crystal  symmetry  theory  electron occupation of the 5d subshell per lutetium atom  band center ε_5d − E$_{VBM}$ of occupied Lu states [eV]  electron occupation of the 4f subshell per lutetium atom  band center ε_4f − E$_{VBM}$ of occupied Lu states [eV]  electron occupation of the 2p subshell per nitrogen atom  band center ε_2p − E$_{VBM}$ of occupied N states [eV]
Lu(NH$_{3}$)Br$_{3}$  P$\bar{1}$, no. 2  r2SCAN+rVV10  1.4  -1.92  14  -3.31  4.3  -5.04